Ca6RuGa2 in P-62m; r2SCAN; volume scaling exponent of the magnetic moment: 6.15; modulus of hydrostatic compression: 35.4 GPa
FeNb3S6 in P6322; r2SCAN; volume scaling exponent of the magnetic moment: 0.07; modulus of hydrostatic compression: 79.6 GPa
Co3Ga2 in P4/mmm; r2SCAN; volume scaling exponent of the magnetic moment: 1.43; modulus of hydrostatic compression: 180 GPa
Sc4C2Bi in R-3m; r2SCAN; volume scaling exponent of the magnetic moment: 0.45; modulus of hydrostatic compression: 88.7 GPa
GdNb2O6 in P-1; r2SCAN; volume scaling exponent of the magnetic moment: 0.04; modulus of hydrostatic compression: 123 GPa
Y5MgIn3 in P63/mcm; r2SCAN; volume scaling exponent of the magnetic moment: -0.95; modulus of hydrostatic compression: 56.4 GPa
CuZnRhO4 in Imma; r2SCAN; volume scaling exponent of the magnetic moment: 0.05; modulus of hydrostatic compression: 189 GPa
Ba2CuN2 in I4/mmm; r2SCAN; volume scaling exponent of the magnetic moment: 0.07; modulus of hydrostatic compression: 63.0 GPa